Computed values

When Re (0001) deposited on Mo2N (001) (anti-anatase structure) is calculated with r2SCAN+rVV10, the ideal work of separation (W_sep) is 4.11 J/m2, the work of adhesion Wad (at most 2γ_metal) is 4.11 J/m2, the Young–Dupré contact angle is 74 deg and the interfacial separation is 2.27 Å.
When NiSi2 (110) [Fm-3m]/MgS (100) [Fm-3m] is calculated with r2SCAN+rVV10 (remark: this method failed a lab check: work of separation), the separation work is 0.56 J/m2.
When VRh3 (100) [Pm-3m]/TiC (100) [Fm-3m] is calculated with r2SCAN+rVV10, the separation work is 4.12 J/m2, the d_min (film–substrate) is 2.02 Å and the Φ(VRh3) − Φ(TiC) is 0.322 eV.
We ran r2SCAN+rVV10 on GeSb2Te4 (0001) [R-3m]/MoTe2 (0001) [P63/mmc] and found that its separation work is 0.29 J/m2, its d_min (film–substrate) is 3.80 Å and its interfacial dipole energy is -0.02 eV.
We ran r2SCAN+rVV10 on R-3m Sb(0001) on P21/m In6S7(100) (remark: this method failed a lab check: work of separation) and found that its separation work is 0.322 J/m2.
When XeF2 (110) [I4/mmm]/Ba2HfS4 (001) [I4/mmm] is calculated with r2SCAN+rVV10, the separation work is 0.50 J/m2, the d_min (film–substrate) is 2.26 Å and the interfacial dipole energy is 1.11 eV.
When Fm-3m LaTe(100) on R-3 MgPSe3(0001) is calculated with r2SCAN+rVV10 (remark: this method failed a lab check: work of separation), the separation work is 1.15 J/m2.
When Pm-3m YbPd(110) on F-43m CdSe(110) is calculated with r2SCAN+rVV10 (remark: this method failed a lab check: work of separation), the separation work is 1.44 J/m2.
When PrPt2 (111) [Fd-3m]/MoP (0001) [P-6m2] is calculated with r2SCAN+rVV10, the separation work is 3.70 J/m2, the d_min (film–substrate) is 2.41 Å and the Φ(PrPt2) − Φ(MoP) is -1.86 eV.
We ran r2SCAN+rVV10 on Pnma SrSnO3(010) on Pm-3m SrTiO3(100) and found that its separation work is 2.97 J/m2, its d_min (film–substrate) is 1.95 Å and its interfacial dipole energy is -2.65 eV.
When P63mc InN(10-10) on Fm-3m LiCl(100) is calculated with r2SCAN+rVV10, the separation work is 0.740 J/m2, the d_min (film–substrate) is 1.99 Å and the interfacial dipole energy is -0.198 eV.
When Nb3Ge (111) [Pm-3n]/Rh (111) [Fm-3m] is calculated with r2SCAN+rVV10, the separation work is 4.68 J/m2, the d_min (film–substrate) is 2.47 Å and the Φ(Nb3Ge) − Φ(Rh) is -1.56 eV.
When PtSb (10-10) [P63/mmc]/YGe3 (021) [Cmcm] is calculated with r2SCAN+rVV10, the separation work is 1.40 J/m2, the d_min (film–substrate) is 2.41 Å and the Φ(PtSb) − Φ(YGe3) is 0.130 eV.
When Ru (0001) deposited on Al2SiO5 (101) (andalusite structure) is calculated with r2SCAN+rVV10 (remark: this method failed a lab check: a work of adhesion's change between two substrates), the ideal work of separation (W_sep) is 1.15 J/m2, the work of adhesion Wad (at most 2γ_metal) is 1.15 J/m2 and the Young–Dupré contact angle is 130 deg.
When Sr (0001) [P63/mmc]/Al (111) [Fm-3m] is calculated with r2SCAN+rVV10, the separation work is 1.48 J/m2, the d_min (film–substrate) is 3.13 Å and the Φ(Sr) − Φ(Al) is -1.33 eV.
We ran r2SCAN+rVV10 on R3m CsGeI3(11-20) on Cmc21 BaZnF4(010) and found that its separation work is 0.21 J/m2, its d_min (film–substrate) is 3.28 Å and its interfacial dipole energy is -0.09 eV.
We ran r2SCAN+rVV10 on As2S3 (010) [P21/c]/MgTe2 (110) [Pa-3] and found that its separation work is 0.29 J/m2, its d_min (film–substrate) is 3.00 Å and its interfacial dipole energy is -0.02 eV.
We ran r2SCAN+rVV10 on IrO2 (110) [P42/mnm]/WN (10-10) [P-6m2] and found that its separation work is 1.91 J/m2, its d_min (film–substrate) is 1.94 Å and its Φ(IrO2) − Φ(WN) is 0.994 eV.
We ran r2SCAN+rVV10 on Pm-3m Rb3AuO(110) on Fd-3m Si(110) and found that its separation work is 0.597 J/m2 and its d_min (film–substrate) is 3.57 Å.
When Ru (0001) deposited on HfN (001) (rock salt structure) is calculated with r2SCAN+rVV10, the ideal work of separation (W_sep) is 3.87 J/m2, the work of adhesion Wad (at most 2γ_metal) is 3.87 J/m2, the Young–Dupré contact angle is 79 deg and the interfacial separation is 2.33 Å.
When Sn (101) [I41/amd]/V2AlC (0001) [P63/mmc] is calculated with r2SCAN+rVV10, the separation work is 3.38 J/m2, the d_min (film–substrate) is 2.73 Å and the Φ(Sn) − Φ(V2AlC) is -0.555 eV.
We ran r2SCAN+rVV10 on Fm-3m BaO(100) on P4/nmm BaHCl(001) and found that its separation work is 0.26 J/m2, its d_min (film–substrate) is 3.25 Å and its interfacial dipole energy is -0.10 eV.
When YAg (110) [Pm-3m]/HfS3 (001) [P21/m] is calculated with r2SCAN+rVV10 (remark: this method failed a lab check: work of separation), the separation work is 2.32 J/m2.
When Fm-3m Na2Te(111) on P42/mnm GeO2(101) is calculated with r2SCAN+rVV10, the separation work is 0.632 J/m2 and the d_min (film–substrate) is 2.23 Å.